[r2SCAN+rVV10] Ba3Ge2S7 [P21/c]: unit-cell volume (Z = 4) = 1295 Å³